Computed values

DFT (r2SCAN) gives Pa2TeO8 in C2/m a 5p-projected electron count per Te site in the occupied bands of 1.2, a mean energy of the filled tellurium 5p states measured from the valence band edge of -5.56 eV, a 2p-projected electron count per O site in the occupied bands of 4.7 and a mean energy of the filled oxygen 2p states measured from the valence band edge of -2.30 eV.
r2SCAN+rVV10 predicts that monoclinic CaAu2Sb2 in P2_1/m has a 5d-projected electron count per Au site in the occupied bands of 9.7, a centre of gravity of the occupied Au 5d states with respect to the Fermi energy of -5.18 eV, a 5s-projected electron count per Sb site in the occupied bands of 1.8, a centre of gravity of the occupied Sb 5s states with respect to the Fermi energy of -9.83 eV, a 5p-projected electron count per Sb site in the occupied bands of 3.8 and a centre of gravity of the occupied Sb 5p states with respect to the Fermi energy of -3.50 eV.
DFT (r2SCAN) gives orthorhombic Y3Ni2Ga2 in Pbcm a 4p-projected electron count per Ga site in the occupied bands of 2.6 and a centre of gravity of the occupied Ga 4p states with respect to the Fermi energy of -2.24 eV.
DFT (r2SCAN) predicts that monoclinic Ca2Ni2Ge2N in C2/m has a 2p-projected electron count per N site in the occupied bands of 4.5 and a centre of gravity of the occupied N 2p states with respect to the Fermi energy of -4.08 eV.
DFT (r2SCAN) gives ScPdAgZn in F-43m a 3d-projected electron count per Zn site in the occupied bands of 10 and a centre of gravity of the occupied Zn 3d states with respect to the Fermi energy of -7.32 eV.
DFT (r2SCAN) gives KY2AgS4 in Cmcm a 3p-projected electron count per K site in the occupied bands of 6.0, a mean energy of the filled potassium 3p states measured from the valence band edge of -13.26 eV, a 4d-projected electron count per Ag site in the occupied bands of 9.7, a mean energy of the filled silver 4d states measured from the valence band edge of -3.81 eV, a 4d-projected electron count per Y site in the occupied bands of 1.8 and a 3p-projected electron count per S site in the occupied bands of 4.9.
DFT (r2SCAN) predicts that trigonal Co2NiGa3 in P-3m1 has a 4p-projected electron count per Ga site in the occupied bands of 2.4 and a centre of gravity of the occupied Ga 4p states with respect to the Fermi energy of -4.83 eV.
DFT (r2SCAN) gives Ni4Cu3Si in I4/mmm a 3d-projected electron count per Ni site in the occupied bands of 8.9, a centre of gravity of the occupied Ni 3d states with respect to the Fermi energy of -1.86 eV, a 3d-projected electron count per Cu site in the occupied bands of 9.7, a centre of gravity of the occupied Cu 3d states with respect to the Fermi energy of -3.02 eV, a 3p-projected electron count per Si site in the occupied bands of 3.1 and a centre of gravity of the occupied Si 3p states with respect to the Fermi energy of -5.04 eV.